| formula | space group | functional | result |
|---|---|---|---|
| PtAl4Sn | P4/mmm | PET-OMat-S (machine-learned potential) | volume 20.2 Å³ per atom |
| Ag4ZnGa5 | C2/m, monoclinic | r2SCAN meta-GGA | elastic constant (C44) 37.9 GPa; elastic constant (C55) 20.1 GPa; elastic constant (C66) 33.5 GPa; elastic constant (C15) -1.4 GPa; elastic constant (C25) -1.3 GPa; elastic constant (C35) 1.5 GPa |